DFT results

r2SCAN meta-GGA run on tetragonal NaLiTe (#129) finished: unit cell volume = 149.9 Å³, number of formula units Z = 2